| compound | space group | functional | result |
|---|---|---|---|
| WTc2Si | Fm-3m | rev-vdW-DF2 | volume of the conventional unit cell 225.3 Å³; number of atoms in the cell 16 |
| V3MoAl2N2 | P3m1 | r2SCAN | volume of the conventional unit cell 94.46 Å³; number of formula units Z 1 |